First-principles data

DD-r2SCANH with spin-orbit coupling run on chalcopyrite CdSiAs2 [I-42d] finished: calculated band gap = 1.45 eV; vs experiment: band gap = 1.6 eV (chalcopyrite, 298 K)
DFT-HSE06 run on AcTeBr [Pnma, No. 62] finished: calculated band gap = 1.73 eV
DFT-PBEsol run on SrCaAu₂Ga₂ [P-3m1, No. 164], -3% uniaxial strain along [0001], other dimensions held finished: calculated band gap = 0.00 eV
DFT-HSE06 run on GaGeCN [P3m1] finished: calculated band gap = 3.06 eV